First-principles data

Crystal & Space group & System & Functional & Remark & Result \\
\hline
strontium germanate (SrGeO₃) & P1̄ & chlorine incorporated on the oxygen sublattice, Wyckoff position 2i (0.42, 0.1, 0.84) & r2SCAN with HSE06 band edges & - & transition level above valence band (+1/-1) 3.87 eV; transition level below conduction band (+1/-1) 1.38 eV \\
alpha-quartz GeO2 & P3121 & F on O's site next to a vacancy of Ge & DFT (r2SCAN) & F_O–v_Ge(-3) may not be converged; F_O–v_Ge can rearrange into a lower defect & transition level above valence band (-1/-3) 3.16 eV \\
La₂MgTe₅Zn & Cmc2₁ & lithium incorporated on the magnesium sublattice & r2SCAN+rVV10 with HSE06 band edges & - & transition level above valence band (0/-1) 0.02 eV; transition level below conduction band (0/-1) 1.36 eV \\
AlPSeZn & R3m & aluminum vacancy & hybrid DFT (HSE06) & - & transition level above valence band (-1/-2) 1.40 eV; transition level below conduction band (-1/-2) 1.51 eV; transition level above valence band (-2/-3) 1.88 eV; transition level below conduction band (-2/-3) 1.03 eV \\